DFT results

Within RPA+ on HSE06's orbitals, interstitial chromium (Crᵢ) diffusion in aluminium nitride (AlN) (net charge 0) (remark: At the highest saddle the closed shell isn't the lowest electronic state; If the spin changes on the way, to 4 unpaired electrons, the barrier in r2SCAN could be as low as 1.31 eV; If the spin changes on the way, to 4 unpaired electrons, the barrier in HSE06 could be as low as 1.23 eV; If the spin changes on the way, to 2 unpaired electrons, the barrier in r2SCAN in the smaller cell could be as low as 1.58 eV; this method missed its lab check) is found to have a migration barrier (within the (0 0 1) plane) of 2.83 eV.